Crystal & Symmetry & Theory & Remark & Result \\
\hline
TaMo2Si3C6 & P3m1 & PET-OMat-S (machine-learned potential) & - & cell volume V 142.7 Å³; number of atoms in the cell 12 \\
ZnReF6 & R-3 & DFT (r2SCAN) & - & unit cell volume (hexagonal axes) 311.0 Å³; number of atoms in the cell 24 \\
CrSn2 & Fddd & MACE-MPA-0 (machine-learned potential) & not the ground state & unit cell volume 963.8 Å³; number of formula units Z 16 \\
elpasolite BiNaCs$_{2}$Br$_{6}$ & - & DFT-PBEsol & - & cell volume V (Z = 4) 1470 Å³ \\
bismuth thiophosphate (BiPS$_{4}$) & Ibca, no. 73 & vdW-DF3-opt2 & - & volume of the unit cell (Z = 16) 2260 Å³ \\
WMoHfC$_{2}$ & R3m, no. 160 & N12 & - & unit cell volume (hexagonal axes) 183.3 Å³; number of atoms in the cell 15; volume per atom 12.22 Å³ \\
FeCoTi2 & Fm-3m & EAM (force field) & - & volume of the unit cell 225.9 Å³; number of formula units Z 4 \\
WCuNO$_{6}$ & P$\bar{1}$, no. 2 & r²SCAN+rVV10 & - & volume of the conventional unit cell 847.4 Å³; number of atoms in the cell 72 \\
tin arsenide (SnAs) & I4mm, no. 107 & DFT (r2SCAN) & - & volume of the unit cell (4 atoms) 100.1 Å³; volume per atom 25.03 Å³ \\
SnSrS$_{2}$ & P2$_{1}$/m, no. 11 & DFT-PBEsol & - & conventional cell volume (Z = 2) 204.9 Å³; volume per atom 25.61 Å³ \\
BeCd3Se4 & P-43m & DFT (r2SCAN) & - & cell volume V (Z = 1) 204.0 Å³; volume per atom 25.50 Å³ \\
Rb2PtO2 & Immm & DFT-PBE & - & cell volume 189.8 Å³; number of formula units Z 2 \\
Tl$_{6}$SBr$_{4}$ & P4/mnc, no. 128 & r²SCAN+rVV10 & - & volume of the unit cell (22 atoms) 693.7 Å³; volume per atom 31.53 Å³ \\
GaFe$_{4}$Ti$_{3}$ & P4/mmm, no. 123 & DFT-PBEsol & - & cell volume V 97.36 Å³; number of formula units Z 1; volume per atom 12.17 Å³ \\
B2 NiAl & Pm$\bar{3}$m, no. 221 & SCAN & - & cell volume 23.21 Å³; number of formula units Z 1; volume per atom 11.60 Å³ \\
GeSnSeTe & Cm, no. 8 & PET-OMAD-S (machine-learned potential) & - & volume of the conventional unit cell 420.4 Å³; number of formula units Z 4 \\
rubidium hexafluorozirconate (Rb$_{2}$ZrF$_{6}$) & P$\bar{3}$m1, no. 164 & DFT (r2SCAN) & - & unit cell volume (9 atoms) 155.0 Å³ \\
TiCuCsSe$_{3}$ & Cmc2$_{1}$, no. 36 & DFT (r2SCAN) & - & unit cell volume 630.7 Å³; number of atoms in the cell 24 \\
Ir$_{7}$Ho$_{8}$Si & Pm$\bar{3}$m, no. 221 & DFT (r2SCAN) & - & unit cell volume (Z = 1) 314.9 Å³ \\
CdHgZn2Se4 & R3m & SevenNet-0 (machine-learned potential) & - & cell volume (hexagonal axes) 645.3 Å³; number of formula units Z 3 \\
Mo$_{2}$Au$_{2}$CoTe$_{5}$ & P2$_{1}$/m, no. 11 & r²SCAN+rVV10 & - & conventional cell volume (Z = 2) 452.2 Å³ \\
W2TeSSe2 & No. 6 & rev-vdW-DF2 & - & volume of the conventional unit cell 253.1 Å³; number of formula units Z 2; volume per atom 21.10 Å³ \\
TiSc$_{3}$As$_{2}$S$_{2}$ & P4/mmm, no. 123 & DFT (r2SCAN) & - & unit cell volume (8 atoms) 148.9 Å³ \\
BaAgGe & P-6m2 & PET-OMat-S (machine-learned potential) & - & unit cell volume (3 atoms) 88.74 Å³ \\